At the MS2 level, Ti2NSb [#194] shows a unit cell volume of 114.6 Å³, a number of formula units Z of 2 and a volume per atom of 14.33 Å³.
According to r²SCAN, Zr6ON3 [#146] has a unit cell volume (hexagonal axes) of 433.6 Å³, a number of formula units Z of 3 and a volume per atom of 14.45 Å³.